We ran rev-vdW-DF2 on HgB2CSn [#31] and found that its cell volume V is 161.6 Å³ and its number of formula units Z is 2.
When Sr2ScAsO6 [#225] is calculated with r2SCAN, the cell volume V is 476.4 Å³, the number of formula units Z is 4 and the volume per atom is 11.91 Å³.
We ran r2SCAN on DyPtSb [F-43m] and found that its cell volume V (Z = 4) is 283.3 Å³.
We ran r2SCAN+rVV10 on AgHIF [Cmc21] and found that its cell volume V (Z = 4) is 325.6 Å³.
We ran r2SCAN+SOC on alpha-ZrSi [Pnma] and found that its cell volume V (8 atoms) is 141.3 Å³.
We ran PBEsol on Ca2CuZnO4 [#123] and found that its cell volume V is 115.3 Å³, its number of formula units Z is 1 and its volume per atom is 14.42 Å³.
We ran vdW-DF-cx on TiMnIr2Br12 [#5] and found that its cell volume V (Z = 2) is 853.4 Å³.
When Ga5Si [#189] is calculated with AM05, the cell volume V is 102.4 Å³ and the number of formula units Z is 1.
We ran vdW-DF2 on HfIrSi [Pnma] and found that its cell volume V is 202.3 Å³ and its number of atoms in the cell is 12.
We ran r2SCAN on hydroxyl topaz (Al2SiO4(OH)2) [#62] and found that its cell volume V (Z = 4) is 356.8 Å³.
We ran SCAN+rVV10 on TiRhAs [F-43m] and found that its cell volume V (12 atoms) is 197.0 Å³ and its volume per atom is 16.42 Å³.
When In2AlP2As [#156] is calculated with PET-OMAD-S (machine-learned potential), the cell volume V (6 atoms) is 147.2 Å³.
We ran r2SCAN on ZrVMn [#38] and found that its cell volume V (24 atoms) is 395.0 Å³.
When Ti4Ru3Cu [#47] is calculated with r2SCAN, the cell volume V is 115.4 Å³ and the number of atoms in the cell is 8.
When Mg2ZrTiNi4Bi4 [#82] is calculated with r2SCAN, the cell volume V is 468.5 Å³ and the number of formula units Z is 2.
When MgZnSnGeO6 [#146] is calculated with rigid-ion Morse (force field), the cell volume V (hexagonal axes) is 316.6 Å³ and the number of formula units Z is 3.
When MgSnSeO6 [#149] is calculated with PBEsol, the cell volume V (Z = 1) is 99.96 Å³ and the volume per atom is 11.11 Å³.
We ran r2SCAN on Y2Pt3Zn [#11] and found that its cell volume V is 234.1 Å³ and its number of formula units Z is 2.
We ran MACE-MPA-0 (machine-learned potential) on Cd4SSe2Te [#38] and found that its cell volume V is 492.9 Å³ and its number of atoms in the cell is 16.
We ran r2SCAN+rVV10 on MnTiTe4 [C2/m] and found that its cell volume V is 324.5 Å³, its number of formula units Z is 2 and its volume per atom is 27.04 Å³.
When SnSeS [P1] is calculated with PBE+D3(BJ), the cell volume V is 216.8 Å³, the number of atoms in the cell is 9 and the volume per atom is 24.09 Å³.
When B4PAsSb2 [#121] is calculated with PET-OMat-S+D3(BJ) (machine-learned potential), the cell volume V is 240.1 Å³ and the number of formula units Z is 2.
When trigonal lithium metaniobate is calculated with LDA, the cell volume V (hexagonal axes) is 306.5 Å³ and the number of formula units Z is 6.
We ran PBEsol on Hf2Te3 [#11] and found that its cell volume V (Z = 2) is 266.7 Å³ and its volume per atom is 26.67 Å³.
We ran r2SCAN+D3(BJ) on N2SI2 [#14] and found that its cell volume V (Z = 4) is 568.0 Å³.
We ran r2SCAN on niobium diboride (NbB2) [#164] and found that its cell volume V (Z = 4) is 119.2 Å³.
We ran SevenNet-0 (machine-learned potential) on Mn2TaNbO8 [#3] and found that its cell volume V is 136.6 Å³, its number of formula units Z is 1 and its volume per atom is 11.38 Å³.
We ran HSE06 on TiRu2RhAl2 [#65] and found that its cell volume V is 161.8 Å³, its number of formula units Z is 2 and its volume per atom is 13.49 Å³.
We ran PBE on Tb2SnS5 [#55] and found that its cell volume V (Z = 2) is 339.7 Å³.
When Al2NP [R3m] is calculated with LDA, the cell volume V (hexagonal axes) is 175.9 Å³ and the number of atoms in the cell is 12.
We ran PBEsol on Mn4C3O [#166] and found that its cell volume V (hexagonal axes, 24 atoms) is 200.7 Å³ and its volume per atom is 8.362 Å³.
We ran r2SCAN+rVV10 on K3AuSe13 [#13] and found that its cell volume V is 976.1 Å³ and its number of formula units Z is 2.